Computed values

1. orthorhombic TiSi(001)/tetragonal HgCdTe₂(100) [zincblende (110)] stack: r2SCAN+rVV10 (remark: this method failed a lab check: work of separation) interface separation energy 1.39 J m-2
2. Zn₂In₃ (space group No. 194), Hg_In defect (10-fold site), substituted fraction x = 1/18: GGA-PBEsol (remark: doubtful) substitution energy E_sub 0.03 eV
3. C₁₅H₁₅N₅O₄ (space group No. 2): r2SCAN+rVV10 conduction-band density-of-states effective mass 11 m_0, Nc at 300 K 9.6e+20 cm^-3, energy difference between the first and second conduction bands 0.03 eV, hole effective mass mp* 12 m_0, hole DOS mass mdh 8.5 m_0, Nv at 300 K 6.2e+20 cm^-3
4. Mg₅Pd₂ (space group No. 194), (10-10) slab: r²SCAN specific surface energy 1.00 J m-2
5. silver metaborate (space group No. 15): LDA shear sound speed (polycrystalline) 2.501 km/s, Debye temperature from elastic constants 372.0 K
6. CsPb(BF₄)₃ (space group No. 8): r²SCAN energy above the convex hull 11 meV atom⁻¹, cohesive energy (E_coh) 4.99 eV/atom, crystal density 3.70 g/cm³, formation energy per atom including spin-orbit coupling -3.049 eV/atom
7. Ca2P2S6 (space group P21/c), S vacancy, site 4e at 0.27 0.69 0.95: HSE (+2/+1) charge transition level above the VBM 0.49 eV, (+2/+1) charge transition level below the CBM 3.74 eV, (+1/0) charge transition level above the VBM 0.77 eV, (+1/0) charge transition level below the CBM 3.46 eV
8. LaMg₁₁In (space group No. 12): r²SCAN computed band-gap energy 0.00 eV
9. AgScHfS₄ (space group No. 74), electron carriers: r2SCAN + SOC (remark: The undoped crystal's own electrons and holes change the coefficient by 10 μV/K or more up to 10¹⁸ per cm³ at 900 K, and the second set's often at heavier doping and lower temperature too. Those values hang on the gap, and on giving electrons and holes the same relaxation time. r2SCAN usually makes a gap too narrow. HSE06 gives these bands a gap of 1.55 eV) peak thermoelectric power factor per relaxation time at 300 K for a thermopower magnitude of 100 μV/K or more 4.6 ×10¹⁰ W/(m K² s), peak thermoelectric power factor per relaxation time at 600 K for a thermopower magnitude of 100 μV/K or more 26 ×10¹⁰ W/(m K² s)
10. ZrRu₃C (space group No. 221): r²SCAN unscreened free-electron (Drude) plasma energy 4.19 eV, position of the lowest plasmon resonance 12.00 eV, opaque-surface solar absorptance α_sol 49 %, T_lum (film thickness 10 nm) 19 %, avg. Im ε_inter for λ from 800 to 2500 nm 19
11. Ra₂MnTaO₆ (space group No. 139): r2SCAN+U shifted to the HSE06 gap direct optical absorption onset E_onset at 1 μm⁻¹ 3.05 eV, computed onset energy in excess of the band gap Eg 0.32 eV, direct optical absorption onset E_onset at 10 μm⁻¹ 4.15 eV, α_direct at λ = 589 nm 0.00 per μm, theoretical maximum power conversion efficiency of a 0.5 μm thick solar cell from direct absorption 3.8 %
12. Zr₃C₂Cl₂ (space group No. 164): GGA-PBEsol crystal density 5.11 g/cm³, electronic DOS g(EF) 0.21 per eV per atom